First-principles data

In3Te (space group P4/mmm) by r2SCAN+rVV10 => density of states at the Fermi energy including spin-orbit interaction 0.32 per eV per atom
YScNiPt (space group No. 216) by r2SCAN => density of states at the Fermi energy including spin-orbit interaction 0.60 per eV per atom, cohesive energy with SOC 5.25 eV atom⁻¹
Sc3HfC2S2 (space group P3m1) by r2SCAN => density of states at the Fermi energy including spin-orbit interaction 0.27 per eV per atom, cohesive energy with SOC 6.43 eV atom⁻¹
Pd4Au3Ge (space group No. 139) by r2SCAN => density of states at the Fermi energy including spin-orbit interaction 0.42 per eV per atom
Sc2SnS (space group No. 166) by r2SCAN => density of states at the Fermi energy including spin-orbit interaction 0.60 per eV per atom
Bi4InSe7 (space group No. 164) by r2SCAN+rVV10 => density of states at the Fermi energy including spin-orbit interaction 0.64 per eV per atom
Ba2Pd5Sb4 (space group Fmmm) by r2SCAN+rVV10 => density of states at the Fermi energy including spin-orbit interaction 0.35 per eV per atom
Fe2Pt9In (space group No. 123) by r2SCAN => density of states at the Fermi energy including spin-orbit interaction 0.68 per eV per atom
Cu2Au3 (space group C2/m) by r2SCAN => density of states at the Fermi energy including spin-orbit interaction 0.29 per eV per atom
V14WAl (space group No. 65) by r2SCAN => density of states at the Fermi energy including spin-orbit interaction 1.01 per eV per atom, cohesive energy with SOC 4.81 eV atom⁻¹
ordered Ba0.25Ca0.75Au (space group No. 123) by r2SCAN => density of states at the Fermi energy including spin-orbit interaction 0.66 per eV per atom
FeIr2 (space group C2/m) by r2SCAN => density of states at the Fermi energy including spin-orbit interaction 0.80 per eV per atom, cohesive energy with SOC 5.88 eV atom⁻¹
Ti2Fe2RhPtAl2 (space group P-4m2) by r2SCAN => density of states at the Fermi energy including spin-orbit interaction 0.35 per eV per atom, cohesive energy with SOC 5.24 eV atom⁻¹
ordered Mg1.5Zn0.5Au (space group No. 123) by r2SCAN => density of states at the Fermi energy including spin-orbit interaction 0.28 per eV per atom
PbBi2O6 (space group P42/mnm) by r2SCAN => density of states at the Fermi energy including spin-orbit interaction 0.30 per eV per atom
Y3Mg3Pt2Al (space group P-62m) by r2SCAN => density of states at the Fermi energy including spin-orbit interaction 0.72 per eV per atom, cohesive energy with SOC 4.20 eV atom⁻¹
AgIn2Po3I (space group No. 8) by r2SCAN+rVV10 => density of states at the Fermi energy including spin-orbit interaction 0.004 per eV per atom
PdAu2Al2 (space group No. 36) by r2SCAN => density of states at the Fermi energy including spin-orbit interaction 0.29 per eV per atom
L10 AgSbTe2 by r2SCAN+rVV10 => density of states at the Fermi energy including spin-orbit interaction 0.35 per eV per atom
SrAmVO4 (space group No. 107) by r2SCAN+U => density of states at the Fermi energy including spin-orbit interaction 0.60 per eV per atom
U3NbSb5 (space group No. 193) by r2SCAN+rVV10 => density of states at the Fermi energy including spin-orbit interaction 0.73 per eV per atom
Ti2WC3 (space group C2/m) by r2SCAN => density of states at the Fermi energy including spin-orbit interaction 0.30 per eV per atom, cohesive energy with SOC 7.31 eV atom⁻¹
Y2WCrC3 (space group No. 8) by r2SCAN => density of states at the Fermi energy including spin-orbit interaction 0.42 per eV per atom, cohesive energy with SOC 6.36 eV atom⁻¹
La2AuZn4Al3 (space group P-4m2) by r2SCAN => density of states at the Fermi energy including spin-orbit interaction 0.37 per eV per atom